Compound  Symmetry  Case  Method  Density of states within about 0.2 eV of the Fermi level [states/eV per atom]
Ba2AuAg3Ge4  #115  in the Ba2AuAg3Sn4 lattice  r2SCAN  0.525